Calculated properties

Task: estimate the r²SCAN with HSE06's shift result for a-Zn–Si–Al–O (24.6 at.% Zn, 12.3 at.% Si, 5.5 at.% Al and 57.5 at.% O) (remark: a learned potential made the glass).
Answer: refractive index at a wavelength of 633 nm 1.754

Q: What does r²SCAN give for CaAu3Al7 (space group R-3c)?
A: The Ca RMS displacement per axis at 298 K is 0.086 Å, the Au RMS displacement per axis at 298 K is 0.075 Å and the Al RMS displacement per axis at 298 K is 0.090 Å.

Task: estimate the r²SCAN result for Sr2Au3Sn6 (space group P-62m).
Answer: Sr 4d partial density of states at the Fermi level per eV per Sr atom 0.31, Au 5d partial density of states at the Fermi level per eV per Au atom 0.093, Sn 5s partial density of states at the Fermi level per eV per Sn atom 0.095 and Sn 5p partial density of states at the Fermi level per eV per Sn atom 0.34

Q: What does r²SCAN+U give for BaCoRuO5 (space group P-1)?
A: The m_h at 20° to [001] is 1.1 m₀, the hole effective mass along a direction 25° from [011] is 2.1 m₀ and the m_h* (3° from a*) is 3.1 m₀.

Q: What does HSE06+D3 give for C10H10O4Te2 (space group P-1) (under an applied pressure of 1 GPa)?
A: The calculated minimum direct band gap is 3.628 eV and the hole eff. mass (directional harmonic avg.) is 1.075 m₀.

Task: estimate the r²SCAN+rVV10 with HSE06 band edges result for P63/mmc WS2(0001) on P63/mmc GaSe(0001).
Answer: valence-band edge of the film above that of the substrate -0.116 eV and conduction-band edge of the film above that of the substrate -0.405 eV

Q: What does rigid-ion Morse (force field) give for 9R-barium metasilicate (-1.5% axial strain in the [1-100] direction)?
A: The cell volume per atom is 12.2 Å3/atom.

Q: What does r²SCAN give for SmCo9Si2 (space group I41/amd)?
A: The local magnetic moment on Sm excluding 4f moments is -0.18 μB and the local magnetic moment on Si excluding 4f moments is -0.08 μB.

Task: estimate the r²SCAN+rVV10 with HSE06 band edges result for MoS2 on MoTeSe.
Answer: conduction-band edge of the top layer above that of the bottom layer 0.022 eV

Task: estimate the r²SCAN+rVV10 result for Cs5NpS6 (space group C2/m).
Answer: average Cs Bader charge 0.79 e, average Np Bader charge 2.02 e and average S Bader charge -1.00 e

Task: estimate the r²SCAN result for Nb2Pd9Au (space group P4/mmm).
Answer: volume-normalised absorption cross-section of a small spherical particle in water over 400–700 nm 8.7 μm²/μm³ and volume-normalised absorption cross-section of a small spherical particle in water over 700–1350 nm 2.3 μm²/μm³

Task: estimate the r²SCAN result for VMo2Cr6 (space group C2/m).
Answer: Fermi-level density of states 0.34 per eV per atom

Task: estimate the r²SCAN+rVV10 result for InRh4Te8 (space group F-43m).
Answer: cell volume per atom 27.8 Å3/atom

Task: estimate the r²SCAN+U result for RaCuZnF7 (space group P21/c).
Answer: bulk modulus K 68 GPa

Q: What does r²SCAN give for YGe (space group Pnma)?
A: The unscreened plasma frequency is 3.69 eV, the root-mean-square Fermi velocity is 5.35 ×10⁵ m/s, the interconnect figure of merit ρλ is 19.7 ×10⁻¹⁶ Ω m², the minimum plasma frequency is 2.20 eV, the highest plasma frequency ω_p in any direction is 5.38 eV and the ρλ along the most favorable axis is 9.48 ×10⁻¹⁶ Ω m².

Task: estimate the r²SCAN result for NbFe4B2 (space group Cmmm).
Answer: ε″ (interband, 3 eV) 16 and ε″ (interband, 5 eV) 8.7

Q: What does HSE give for HfRh4In2Si (space group P4/mmm) (-1% equibiaxial strain in (001))?
A: The electronic DOS in a window of about ±0.2 eV centered on the Fermi energy is 0.322 states/eV per atom, the strain-induced change in total energy is 2.680 meV/atom and the ⟨σ_∥⟩ (tension positive) is -2.928 GPa.

Q: What does r²SCAN+rVV10 with HSE06 band edges give for ML h-BN contacted by Pb(111)?
A: The φ_Bn is 2.396 eV and the φ_Bp is 3.225 eV.

Task: estimate the r²SCAN+rVV10 result for PbAc2Si2S8 (space group Cc).
Answer: silicon 3p occupation number per atom 2.2, sulfur 3p occupation number per atom 4.6 and mean energy of the filled sulfur 3p states measured from the valence band edge -2.06 eV

Q: What does r²SCAN+U give for vanadium(III) oxyfluoride (space group C2)?
A: The shortest V–O bond length is 1.86 Å and the shortest V–F bond length is 2.06 Å.

Q: What does GGA-PBEsol give for YSF (space group Pnma) (-3% biaxial strain in the (001) plane)?
A: The strain-induced change in total energy is 13.55 meV/atom and the ⟨σ_∥⟩ (tension positive) is -3.843 GPa.

Q: What does r²SCAN+U give for TaV2O6 (space group P1)?
A: The density is 6.12 g cm⁻³ and the E_compound − E_competing phases is 87 meV/atom.

Task: estimate the PET-OMAD-S+D3(BJ) (machine-learned potential) result for Hf2SnSSe5 (space group P3m1) (under uniaxial strain of +2.4% in the [11-20] direction, other dimensions fixed).
Answer: strain-induced change in total energy 4.577 meV/atom and tension-positive uniaxial stress 2.633 GPa

Q: What does r²SCAN give for CrSO6 (space group P4/mmm)?
A: The magnetization M is 0.26 μB per atom.